DFT results

Formula	Symmetry	System	Functional	Remark	Result	measured
CoLuH6	R-3m, #166	-	GAM	-	lowest optical phonon at the zone centre (negative if imaginary) 24.73 cm⁻¹; mean electronic relative permittivity 8.524; long-wavelength refractive index (mean over directions) 2.920; birefringence (extraordinary less ordinary index) 0.189	-
BaCuSi	P-6m2	-	SG4	-	volume 24.1 Å³/atom	-
Au3Tb3Sb4	I-43d, #220	-	r2SCAN meta-GGA	-	static dielectric constant 30.4	-
SrMgZn2Ga2	P-3m1	-	r2SCAN meta-GGA	-	phonon-limited resistivity at 300 K 19.7 μΩ cm	-
Zn3SeS2	Cc, #9	Zn vacancy defect, site 4a at 0.02 0.24 0.5, in the growth that favours it most	r2SCAN with HSE06 band edges	-	formation energy with Fermi level in mid gap 1.22 eV	-
Mo6AlSi	Pm-3	-	r2SCAN meta-GGA	-	states at the Fermi level 0.48 per eV per atom	-
TlSc3	Pm-3m, #221	-	r2SCAN meta-GGA	-	density 6.10 g/cm³; energy above competing phases 8 meV/atom; cohesive energy 3.82 eV/atom; states at Fermi level 0.62 per eV per atom	-
Ga2Ag2ScSr	P-3m1, #164	+2.25% uniaxial strain along [0001]	HSE06 hybrid DFT	-	calculated band gap 0.00 eV	-
Ag2CO3	P21/m	-	r2SCAN shifted to the HSE06 gap	-	refractive index at 589 nm (at 26° from a) 1.95; refractive index at 589 nm (along b) 2.11; refractive index at 589 nm (at 30° from c) 2.15	-
cubic VH2(111) on a rhombohedral Sb2Te3(0001) substrate	-	-	r2SCAN+rVV10	this method failed a lab check: work of separation	work of separation 0.29 J/m²	-
RhTb7I12	R-3, #148	I-site Se, site 18f at 0.05 0.18 0.84, in the growth that favours it most	r2SCAN+rVV10 with HSE06 band edges	-	formation energy with Fermi level in mid gap 0.83 eV	-
ZnLi2SiTe4	I-4, #82	-	GGA-PBEsol	-	volume 28.6 Å³/atom	-
AlFeCuS4	P4_122, #91	-	r2SCAN meta-GGA	-	field gradient Vzz (Cu) 1.65 ×10²¹ V/m²; field gradient's asymmetry (Cu) 0.79; quadrupole coupling size (Cu) 8.75 MHz; highest NQR line (Cu) 4.81 MHz; field gradient Vzz (Fe) 12.6 ×10²¹ V/m²; field gradient's asymmetry (Fe) 0.43	-
Pt2Rh9Co	P4/mmm, #123	-	r2SCAN meta-GGA	-	states at Fermi level with spin-orbit coupling 1.20 per eV per atom; cohesive energy with spin-orbit coupling 5.20 eV/atom	-
Ba4OSe3	R-3m, #166	-	r2SCAN meta-GGA	-	lowest optical phonon at the zone centre (negative if imaginary) -28.28 cm⁻¹; mean electronic relative permittivity 4.757; long-wavelength refractive index (mean over directions) 2.181; birefringence (extraordinary less ordinary index) 0.018	-
YAlF6	Fm-3m	+1.5% biaxial strain in the (001) plane	GGA-PBEsol	-	volume 16.1 Å³/atom	-
rhombohedral B4C	R-3m	-	PBE0	-	formation energy -0.03 eV/atom	formation enthalpy = -72 kJ/mol (rhombohedral, 298 K)
Mn3Co4Ge	I4/mmm	-	PBEsol+DMFT	-	calculated band gap 0.00 eV	-
amorphous La36Si34Al30 oxynitride with 15% N	-	-	r2SCAN+rVV10	a learned potential made the glass	harmonic heat capacity (500 K) 0.585 J/(g K); harmonic heat capacity (600 K) 0.613 J/(g K)	-
MgTe2O5	Pbcn, #60	-	r2SCAN meta-GGA	-	electron density of states mass 1.3 m_e; effective density of conduction states at 300 K 3.8e+19 per cm³; distance to the next conduction band 0.35 eV; hole mass 0.68 m_e; hole density of states mass 0.82 m_e; effective density of valence states at 300 K 1.9e+19 per cm³	-
Au2PbCl8	I422, #97	-	r2SCAN+rVV10	-	electron mass (in the ab plane) 1.9 m_e; electron mass (along c) 0.50 m_e	-
MgFeIrO6	P-31c	at 600 K	r2SCAN+U	-	frequency below which heat is carried in 100 nm grains (50%) 78 cm-1; frequency below which heat is carried in 100 nm grains (90%) 263 cm-1	-
Pb3RbBr7	C2/m, #12	-	r2SCAN+rVV10	-	energy above hull 50 meV/atom; cohesive energy 3.07 eV/atom; density 5.68 g/cm³; formation energy with spin-orbit coupling -1.122 eV/atom	-
HfSeS	P2_1/m, #11	at 300 K	r2SCAN+rVV10	-	median speed (heat carriers along the best direction) 2.2 km/s; median lifetime (heat carriers along the best direction) 19 ps	-